DFT results

Task: estimate the r2SCAN+U result for Na5NpO4 [C2/m].
Answer: sizes of spin moments (with spin-orbit coupling, Np) 2.41 μB

Task: estimate the r2SCAN+rVV10 result for rhombohedral SnPu₃Rb₃Se₈ [R3̄m, #166].
Answer: sizes of spin moments (with spin-orbit coupling, Pu) 4.52 μB and net spin moment (with spin-orbit coupling) 14.00 μB per formula unit

Q: What does r2SCAN+U give for KNpCl5 [C2/c]?
A: The sizes of spin moments (with spin-orbit coupling, Np) is 2.70 μB.

Task: estimate the r2SCAN+U result for monoclinic PtCu₂Ba₂O₆ [Cm, #8].
Answer: sizes of spin moments (with spin-orbit coupling, Cu) 0.49 μB

Task: estimate the r²SCAN result for monoclinic IrPaNa₂O₆ [C2/m, #12].
Answer: sizes of spin moments (with spin-orbit coupling, Ir) 0.64 μB

Task: estimate the r2SCAN+rVV10 result for Na3Mn2CrTe6 [C2/m].
Answer: sizes of spin moments (with spin-orbit coupling, Mn) 4.18 μB, sizes of spin moments (with spin-orbit coupling, Cr) 3.20 μB and net spin moment (with spin-orbit coupling) 11.17 μB per formula unit

Task: estimate the r2SCAN+U result for triclinic PuCaLi₂Cl₈ [P1̄, #2].
Answer: sizes of spin moments (with spin-orbit coupling, Pu) 3.67 μB and net spin moment (with spin-orbit coupling) 3.85 μB per formula unit

Task: estimate the r²SCAN result for triclinic FeLi₄SbPo₂O₁₂ [P1, #1].
Answer: sizes of spin moments (with spin-orbit coupling, Fe) 3.67 μB